DFT results

Compound, Space group, Functional, Result
NbAsO4, Pnna, r²SCAN, density-of-states mass of conduction electrons 2.0 m₀; NC (300 K) 7.2e+19 per cm³; energy of the next conduction band above the lowest one 0.00 eV; hole mass 3.0 m₀; hole DOS mass mdh 5.2 m₀; effective DOS Nv (T = 300 K) 2.9e+20 per cm³
Ra2YO3Cl, P4/nmm, r²SCAN, density-of-states mass of conduction electrons 0.62 m₀; NC (300 K) 1.2e+19 per cm³; energy of the next conduction band above the lowest one 0.00 eV; hole mass 3.2 m₀; hole DOS mass mdh 7.0 m₀; effective DOS Nv (T = 300 K) 4.6e+20 per cm³
Na4P4O8N4H4·2H2O, C2/c, r²SCAN, density-of-states mass of conduction electrons 0.53 m₀; NC (300 K) 9.6e+18 per cm³; energy of the next conduction band above the lowest one 1.05 eV; hole mass 40 m₀; hole DOS mass mdh 15 m₀; effective DOS Nv (T = 300 K) 1.5e+21 per cm³
Li3PmBi2S6, C2/m, r²SCAN, density-of-states mass of conduction electrons 1.2 m₀; NC (300 K) 3.1e+19 per cm³; energy of the next conduction band above the lowest one 0.53 eV; hole mass 0.52 m₀; hole DOS mass mdh 0.71 m₀; effective DOS Nv (T = 300 K) 1.5e+19 per cm³
Cs2TaBr5Cl, I4mm, r2SCAN+rVV10, density-of-states mass of conduction electrons 2.8 m₀; NC (300 K) 1.1e+20 per cm³; energy distance to the next-lowest conduction band with the same spin orientation 0.05 eV; hole mass 19 m₀; hole DOS mass mdh 8.2 m₀; effective DOS Nv (T = 300 K) 5.9e+20 per cm³
K4UO2(PO4)2, P42/nmc, r²SCAN, density-of-states mass of conduction electrons 35 m₀; NC (300 K) 5.3e+21 per cm³; energy of the next conduction band above the lowest one 0.00 eV; hole mass 16 m₀; hole DOS mass mdh 15 m₀; effective DOS Nv (T = 300 K) 1.4e+21 per cm³
Na4HoSc3Se8, R-3m, r²SCAN, density-of-states mass of conduction electrons 1.6 m₀; NC (300 K) 4.9e+19 per cm³; energy of the next conduction band above the lowest one 0.00 eV; hole mass 0.64 m₀; hole DOS mass mdh 1.4 m₀; effective DOS Nv (T = 300 K) 4.2e+19 per cm³
C15H10ClN3O5, P-1, r2SCAN+rVV10, density-of-states mass of conduction electrons 6.2 m₀; NC (300 K) 3.8e+20 per cm³; energy of the next conduction band above the lowest one 0.11 eV; hole mass 7.3 m₀; hole DOS mass mdh 7.2 m₀; effective DOS Nv (T = 300 K) 4.9e+20 per cm³
CsLiCd3O4, Cm, r²SCAN, density-of-states mass of conduction electrons 0.28 m₀; NC (300 K) 3.7e+18 per cm³; energy of the next conduction band above the lowest one 3.52 eV; hole mass 2.8 m₀; hole DOS mass mdh 4.0 m₀; effective DOS Nv (T = 300 K) 2e+20 per cm³
NaLiNbCl6, P-31c, r2SCAN+rVV10, density-of-states mass of conduction electrons 3.8 m₀; NC (300 K) 1.9e+20 per cm³; energy distance to the next-lowest conduction band with the same spin orientation 0.00 eV; separation between Ec↑ and Ec↓ 0.45 eV; hole mass 4.5 m₀; hole DOS mass mdh 2.7 m₀
samarium orthoantimonate, P21/c, r²SCAN, density-of-states mass of conduction electrons 0.53 m₀; NC (300 K) 9.8e+18 per cm³; energy of the next conduction band above the lowest one 1.63 eV; hole mass 6.8 m₀; hole DOS mass mdh 11 m₀; effective DOS Nv (T = 300 K) 9.7e+20 per cm³
BiMg2VO6, Pnma, r²SCAN, density-of-states mass of conduction electrons 4.5 m₀; NC (300 K) 2.4e+20 per cm³; energy of the next conduction band above the lowest one 0.00 eV; hole mass 4.2 m₀; hole DOS mass mdh 9.3 m₀; effective DOS Nv (T = 300 K) 7.1e+20 per cm³
TeSeO, P21/m, r2SCAN+rVV10, density-of-states mass of conduction electrons 0.66 m₀; NC (300 K) 1.3e+19 per cm³; energy of the next conduction band above the lowest one 0.35 eV; hole mass 0.81 m₀; hole DOS mass mdh 1.2 m₀; effective DOS Nv (T = 300 K) 3.4e+19 per cm³
Ca11InSb9, Iba2, r2SCAN+rVV10, density-of-states mass of conduction electrons 3.7 m₀; NC (300 K) 1.8e+20 per cm³; energy of the next conduction band above the lowest one 0.00 eV; hole mass 0.47 m₀; hole DOS mass mdh 1.1 m₀; effective DOS Nv (T = 300 K) 2.9e+19 per cm³
Ge(PO4)(OH), P21/c, r²SCAN, density-of-states mass of conduction electrons 0.49 m₀; NC (300 K) 8.7e+18 per cm³; energy of the next conduction band above the lowest one 1.25 eV; hole mass 2.3 m₀; hole DOS mass mdh 4.7 m₀; effective DOS Nv (T = 300 K) 2.6e+20 per cm³
MgCdSe2, P3m1, r2SCAN+rVV10, density-of-states mass of conduction electrons 0.14 m₀; NC (300 K) 1.3e+18 per cm³; energy of the next conduction band above the lowest one 2.89 eV; hole mass 1.7 m₀; hole DOS mass mdh 3.6 m₀; effective DOS Nv (T = 300 K) 1.7e+20 per cm³